Computed values

crystal  symmetry  method  result
CuIrRhTi  F-43m, #216  r2SCAN  unit cell volume (Z = 4) 219.0 Å³
NiPtGeSi  P4mm, #99  PET-OMat-S (machine-learned potential)  unit-cell volume 56.47 Å³; number of atoms in the cell 4; volume per atom 14.12 Å³
Sr₆As₃N  P2₁/c, #14  r2SCAN+rVV10  conventional cell volume 606.8 Å³; number of formula units Z 2; volume per atom 30.34 Å³
D019 Ni₃Zr  -  r2SCAN  cell volume V 102.6 Å³; number of formula units Z 2; volume per atom 12.82 Å³